## H13 V2 Zr5 in I4̄m2, tetragonal
r²SCAN results
volume of the conventional unit cell (40 atoms): 342.8 Å³

## PbZr2O2 in I4/mmm
GGA-PBEsol results
unit cell volume (10 atoms): 159.5 Å³

## Ba11SrLu23AgO48 in P1
r²SCAN results
volume of the conventional unit cell: 1252 Å³
number of formula units Z: 1

## Cd2 Rh1 W1 in Fm3̄m, cubic
GGA-PBE results
unit cell volume: 278.6 Å³
number of atoms in the cell: 16